First-principles data

| Compound | Space group | System | Functional | Remark | Result |
|---|---|---|---|---|---|
| La2CoZnIn | P4/mmm | - | DFT-r2SCAN | - | V<sub>zz</sub>(La) 15.4 ×10²¹ V/m²; asymmetry parameter of the electric field gradient at La 0.58; size of the La NMR quadrupolar coupling C<sub>Q</sub> 76.9 MHz; La NQR frequency ν<sub>NQR</sub> (highest line) 15.9 MHz; V<sub>zz</sub>(Co) -15.4 ×10²¹ V/m²; asymmetry parameter of the electric field gradient at Co 0.00 |
| AgV(SO4)2 | R-3 | - | r2SCAN+U | - | ΔH<sub>f</sub> -1.62 eV atom⁻¹ |
| Te2SO7 | Pmn21 | O vacancy, site 2a at 0 0.06 0.91 | r2SCAN+rVV10 with HSE06 band edges | further charges may be stable; The perfect crystal gains by a distortion that a defect or a carrier set off in another calculation, so it is probably unstable at 0 K, and these numbers are for the undistorted form | free-to-bound emission linewidth at 300 K (electron capture in charge state +2) 0.74 eV |
| B6TeO12 | P6 | (11-20) surface | DFT-r2SCAN | - | γ<sub>surf</sub> 0.34 J m-2 |
| Sr2CaIrO6 | P21/c | - | r2SCAN shifted to the HSE06 gap | - | theoretical blueshift of the absorption onset from the bandgap 0.41 eV; direct optical absorption onset E<sub>onset</sub> at 10 μm⁻¹ 2.37 eV; direct absorption coefficient at 589 nm 0.48 per μm; η<sub>max</sub> of an ideal 0.5 μm thick solar cell (direct transitions only) 16.0 % |
| monoclinic Li<sub>2</sub>SmErSe<sub>4</sub> | P2/m, #10 | - | DFT-r2SCAN | - | atomic volume 23.4 Å³/atom |
| cubic Re<sub>3</sub>As<sub>7</sub> | Im-3m, #229 | - | DFT-HSE06 | - | theoretical band gap E<sub>g</sub> 0.00 eV |
| orthorhombic FrCeAuS<sub>3</sub> | Cmcm, #63 | - | r2SCAN+rVV10 | - | energy above the hull (EAH) 0.0 meV/atom; theoretical density 6.51 g/cm^3; energy of formation including the spin-orbit interaction -1.480 eV atom⁻¹ |
| hexagonal Pd<sub>2</sub>HfGa | P6<sub>3</sub>/mmc, #194 | - | DFT-r2SCAN | - | d<sub>NN</sub>(Pd–Ga) 2.58 Å; d<sub>NN</sub>(Pd–Hf) 2.83 Å |
| Pd7Pt2 | P-31m | - | DFT-r2SCAN | - | unscreened Drude ħω_p 6.51 eV; negative of the ratio of the real to the imaginary part of the permittivity at 633 nm 0.99; solar-weighted absorptance of an optically thick sample 23 %; fraction of daylight transmitted by a 10-nm-thick film 21 %; width of the hyperbolic frequency range 0.00 eV; average interband dielectric loss factor ε″ over the 800–2500 nm band 46 |
| rhombohedral Pa<sub>4</sub>VO<sub>10</sub> | R-3m, #166 | - | DFT-r2SCAN | - | unscreened plasma frequency 1.63 eV; rms electron group velocity at E<sub>F</sub> 1.48 ×10⁵ m/s; product of resistivity and mean free path 29.4 ×10⁻¹⁶ Ω m²; smallest intraband plasma frequency 0.59 eV; largest principal value of ω<sub>p</sub> 1.96 eV; electrical resistivity times electron mean free path (ρ·λ) for transport along the best axis 20.8 ×10⁻¹⁶ Ω m² |
| monoclinic Pb<sub>3</sub>ZrTi<sub>2</sub>O<sub>9</sub> | Cm, #8 | holes | r2SCAN + spin-orbit coupling | - | S (900 K, doping 1e+18 cm⁻³) 642 μV K⁻¹; S (900 K, doping 1e+19 cm⁻³) 444 μV K⁻¹; S (900 K, doping 1e+20 cm⁻³) 250 μV K⁻¹; S (900 K, doping 1e+21 cm⁻³) 88 μV K⁻¹ |
| pyrite-type PdAs<sub>2</sub> | - | - | DFT-r2SCAN | - | shear modulus G 65 GPa; elastic modulus 166 GPa |
| trigonal Ti<sub>2</sub>WSi<sub>3</sub>C<sub>6</sub> | P3m1, #156 | - | PET-OMat-S (machine-learned potential) | - | G<sub>VRH</sub> 70.02 GPa; E<sub>Hill</sub> 186.8 GPa; elastic constant C<sub>11</sub> 315.7 GPa; elastic constant C<sub>12</sub> 114.1 GPa; elastic constant C<sub>13</sub> 121.8 GPa; elastic constant C<sub>33</sub> 338.7 GPa |
| UOTe | P4/nmm | - | DFT-r2SCAN | - | net spin moment 0.67 μB/atom |
| hexagonal K<sub>3</sub>SmGa<sub>3</sub>B<sub>12</sub>S<sub>12</sub>I | P6<sub>3</sub>22, #182 | - | DFT-r2SCAN | - | hole effective mass in the ab plane 5.1 mₑ; hole mass parallel to the c-axis 2.1 mₑ |